Computed values

Formula  Space group  Case  Theory  Cell parameter a [Å]  b-axis length [Å]  c-axis length [Å]  Crystal density [g/cm^3]  Mean NN distance [Å]  Shortest N nearest-neighbour distance [Å]
C18H8N4Te2  C2/m, no. 12  +2% biaxial strain in the (001) plane  r2SCAN+D3(BJ)  11.24  19.31  3.328  2.486  1.273  1.304